Simulation summary

Within r2SCAN+rVV10 with independent particles and HSE06's gap, CsNbI6 in C2/c (gap: HSE06, wavelength: 589, thickness: 500) is found to have a difference in optical absorption threshold between polarizations of 0.18 eV, an abs. coeff. (589 nm) of 39.74 per μm, a maximum theoretical power conversion efficiency (PCE) of a solar absorber layer 500 nm thick of 30.9 % and an electronic contribution to the relative permittivity at the independent-particle level of 8.21.
RbNa2BO3 in Pmmn (gap: G0W0, wavelength: 589, thickness: 500) was studied in r2SCAN with independent particles and G0W0's gap, where its difference in optical absorption threshold between polarizations equals 0.95 eV, its abs. coeff. (589 nm) equals 0.00 per μm, its electronic contribution to the relative permittivity at the independent-particle level equals 2.32 and its Abbe number (νd) equals 80.6.
HgGaBSe4 in I-4 (gap: G0W0, wavelength: 589, thickness: 500) was studied in r2SCAN+rVV10 with independent particles and G0W0's gap, where its difference in optical absorption threshold between polarizations equals 0.23 eV, its abs. coeff. (589 nm) equals 0.00 per μm, its maximum theoretical power conversion efficiency (PCE) of a solar absorber layer 500 nm thick equals 14.1 % and its electronic contribution to the relative permittivity at the independent-particle level equals 7.23.